When Mg15Sc (space group No. 187) is calculated with r²SCAN, the plasma frequency is 4.22 eV, the rms Fermi velocity is 6.09 ×10⁵ m/s, the resistivity times mean free path is 18.3 ×10⁻¹⁶ Ω m², the lowest plasma frequency is 3.07 eV, the highest plasma frequency is 4.70 eV and the resistivity times mean free path along best axis is 15.3 ×10⁻¹⁶ Ω m².

When RuFeMnV (space group No. 216) is calculated with r²SCAN, the plasma frequency is 2.49 eV, the rms Fermi velocity is 1.77 ×10⁵ m/s and the resistivity times mean free path is 16.1 ×10⁻¹⁶ Ω m².

When InGd (space group No. 123) is calculated with r²SCAN, the plasma frequency is 3.76 eV, the rms Fermi velocity is 4.85 ×10⁵ m/s, the resistivity times mean free path is 19.4 ×10⁻¹⁶ Ω m², the lowest plasma frequency is 2.41 eV, the highest plasma frequency is 4.28 eV and the resistivity times mean free path along best axis is 15.3 ×10⁻¹⁶ Ω m².

We ran r²SCAN on Cu2AsS3 (space group Cmc21) and found that its plasma frequency is 2.38 eV, its rms Fermi velocity is 2.76 ×10⁵ m/s, its resistivity times mean free path is 25.2 ×10⁻¹⁶ Ω m², its lowest plasma frequency is 1.87 eV, its highest plasma frequency is 3.02 eV and its resistivity times mean free path along best axis is 16.3 ×10⁻¹⁶ Ω m².

We ran r²SCAN on NiTi2B2 (space group No. 127) and found that its plasma frequency is 2.66 eV, its rms Fermi velocity is 2.25 ×10⁵ m/s, its resistivity times mean free path is 17.1 ×10⁻¹⁶ Ω m², its lowest plasma frequency is 2.34 eV, its highest plasma frequency is 3.21 eV and its resistivity times mean free path along best axis is 12.9 ×10⁻¹⁶ Ω m².

We ran r²SCAN on monoclinic cobalt diantimonide and found that its plasma frequency is 0.97 eV, its rms Fermi velocity is 2.62 ×10⁵ m/s, its resistivity times mean free path is 153 ×10⁻¹⁶ Ω m², its lowest plasma frequency is 0.82 eV, its highest plasma frequency is 1.18 eV and its resistivity times mean free path along best axis is 113 ×10⁻¹⁶ Ω m².

We ran r²SCAN on Zn4Au3MgLa2 (space group No. 115) and found that its plasma frequency is 5.08 eV, its rms Fermi velocity is 5.96 ×10⁵ m/s, its resistivity times mean free path is 11.7 ×10⁻¹⁶ Ω m², its lowest plasma frequency is 4.06 eV, its highest plasma frequency is 5.52 eV and its resistivity times mean free path along best axis is 9.88 ×10⁻¹⁶ Ω m².

We ran r²SCAN on Hf6N (space group No. 162) and found that its plasma frequency is 2.41 eV, its rms Fermi velocity is 2.59 ×10⁵ m/s, its resistivity times mean free path is 23.6 ×10⁻¹⁶ Ω m², its lowest plasma frequency is 2.11 eV, its highest plasma frequency is 2.91 eV and its resistivity times mean free path along best axis is 16.3 ×10⁻¹⁶ Ω m².

We ran r²SCAN on In2Ni9Mg (space group No. 166) and found that its plasma frequency is 3.96 eV, its rms Fermi velocity is 3.31 ×10⁵ m/s, its resistivity times mean free path is 12.3 ×10⁻¹⁶ Ω m², its lowest plasma frequency is 2.77 eV, its highest plasma frequency is 4.44 eV and its resistivity times mean free path along best axis is 10.5 ×10⁻¹⁶ Ω m².

When Sn2HgCa4 (space group No. 166) is calculated with r²SCAN, the plasma frequency is 0.29 eV, the rms Fermi velocity is 2.46 ×10⁵ m/s, the lowest plasma frequency is 0.26 eV and the highest plasma frequency is 0.32 eV.

We ran r²SCAN on Ta3Mo8 (space group C2/m) and found that its plasma frequency is 6.53 eV, its rms Fermi velocity is 7.74 ×10⁵ m/s, its resistivity times mean free path is 9.38 ×10⁻¹⁶ Ω m², its lowest plasma frequency is 6.26 eV, its highest plasma frequency is 6.79 eV and its resistivity times mean free path along best axis is 8.85 ×10⁻¹⁶ Ω m².

When In8PdSc2 (space group No. 123) is calculated with r²SCAN, the plasma frequency is 4.83 eV, the rms Fermi velocity is 7.09 ×10⁵ m/s, the resistivity times mean free path is 15.9 ×10⁻¹⁶ Ω m², the lowest plasma frequency is 3.43 eV, the highest plasma frequency is 5.39 eV and the resistivity times mean free path along best axis is 13.1 ×10⁻¹⁶ Ω m².

When In2RhBa (space group No. 63) is calculated with r²SCAN, the plasma frequency is 3.79 eV, the rms Fermi velocity is 5.74 ×10⁵ m/s, the resistivity times mean free path is 20.8 ×10⁻¹⁶ Ω m², the lowest plasma frequency is 2.93 eV, the highest plasma frequency is 4.34 eV and the resistivity times mean free path along best axis is 16.0 ×10⁻¹⁶ Ω m².

When In3RhLa3Ge2 (space group No. 189) is calculated with r²SCAN, the plasma frequency is 2.36 eV, the rms Fermi velocity is 3.99 ×10⁵ m/s, the resistivity times mean free path is 38.0 ×10⁻¹⁶ Ω m², the lowest plasma frequency is 2.03 eV, the highest plasma frequency is 2.90 eV and the resistivity times mean free path along best axis is 23.2 ×10⁻¹⁶ Ω m².

We ran r²SCAN on Au3Ba (space group No. 47) and found that its plasma frequency is 4.75 eV, its rms Fermi velocity is 9.93 ×10⁵ m/s, its resistivity times mean free path is 22.3 ×10⁻¹⁶ Ω m², its lowest plasma frequency is 2.95 eV, its highest plasma frequency is 5.48 eV and its resistivity times mean free path along best axis is 16.5 ×10⁻¹⁶ Ω m².

When In2Pt4LaCa (space group No. 187) is calculated with r²SCAN, the plasma frequency is 4.65 eV, the rms Fermi velocity is 6.79 ×10⁵ m/s, the resistivity times mean free path is 16.4 ×10⁻¹⁶ Ω m², the lowest plasma frequency is 4.17 eV, the highest plasma frequency is 4.87 eV and the resistivity times mean free path along best axis is 15.3 ×10⁻¹⁶ Ω m².

When Zn2Ag4MgBa (space group No. 166) is calculated with r²SCAN, the plasma frequency is 5.36 eV, the rms Fermi velocity is 7.52 ×10⁵ m/s, the resistivity times mean free path is 14.4 ×10⁻¹⁶ Ω m², the lowest plasma frequency is 3.71 eV, the highest plasma frequency is 6.01 eV and the resistivity times mean free path along best axis is 12.0 ×10⁻¹⁶ Ω m².

We ran r²SCAN on GaPd (space group No. 198) and found that its plasma frequency is 4.69 eV, its rms Fermi velocity is 6.91 ×10⁵ m/s and its resistivity times mean free path is 16.2 ×10⁻¹⁶ Ω m².

When V6Cr5Ge (space group Immm) is calculated with r²SCAN, the plasma frequency is 3.17 eV, the rms Fermi velocity is 2.59 ×10⁵ m/s, the resistivity times mean free path is 13.6 ×10⁻¹⁶ Ω m², the lowest plasma frequency is 2.89 eV, the highest plasma frequency is 3.67 eV and the resistivity times mean free path along best axis is 9.98 ×10⁻¹⁶ Ω m².

When Ca5Bi (space group Cmmm) is calculated with r²SCAN, the plasma frequency is 2.72 eV, the rms Fermi velocity is 4.01 ×10⁵ m/s, the resistivity times mean free path is 29.1 ×10⁻¹⁶ Ω m², the lowest plasma frequency is 2.28 eV, the highest plasma frequency is 3.10 eV and the resistivity times mean free path along best axis is 25.0 ×10⁻¹⁶ Ω m².

We ran r²SCAN on Ga3Co6Fe (space group No. 11) and found that its plasma frequency is 4.43 eV, its rms Fermi velocity is 5.73 ×10⁵ m/s, its resistivity times mean free path is 16.8 ×10⁻¹⁶ Ω m², its lowest plasma frequency is 4.10 eV, its highest plasma frequency is 4.74 eV and its resistivity times mean free path along best axis is 14.4 ×10⁻¹⁶ Ω m².

We ran r²SCAN on SnPd12Sb3 (space group No. 123) and found that its plasma frequency is 3.75 eV, its rms Fermi velocity is 3.71 ×10⁵ m/s, its resistivity times mean free path is 14.4 ×10⁻¹⁶ Ω m², its lowest plasma frequency is 3.29 eV, its highest plasma frequency is 3.96 eV and its resistivity times mean free path along best axis is 12.6 ×10⁻¹⁶ Ω m².

When AlGa2Ru3 (space group No. 65) is calculated with r²SCAN, the plasma frequency is 6.80 eV, the rms Fermi velocity is 5.28 ×10⁵ m/s, the resistivity times mean free path is 6.42 ×10⁻¹⁶ Ω m², the lowest plasma frequency is 6.36 eV, the highest plasma frequency is 7.02 eV and the resistivity times mean free path along best axis is 5.83 ×10⁻¹⁶ Ω m².

When PtZrMg (space group No. 62) is calculated with r²SCAN, the plasma frequency is 3.11 eV, the rms Fermi velocity is 3.35 ×10⁵ m/s, the resistivity times mean free path is 19.0 ×10⁻¹⁶ Ω m², the lowest plasma frequency is 2.99 eV, the highest plasma frequency is 3.31 eV and the resistivity times mean free path along best axis is 16.8 ×10⁻¹⁶ Ω m².